Crystal; Symmetry; Theory; Result
trigonal ThBrCl; P-3m1; r2SCAN+rVV10; "unit-cell volume (Z = 2) 174.0 Å³; volume per atom 29.00 Å³"
CdBeSe2; I-42d; DFT-r2SCAN; unit-cell volume (16 atoms) 355.7 Å³
cubic Pd6NiTe; Fm-3m; DFT-PBEsol; unit-cell volume (32 atoms) 476.2 Å³
BaLaAlTiO6; F-43m; DFT-r2SCAN; unit-cell volume (Z = 4) 472.4 Å³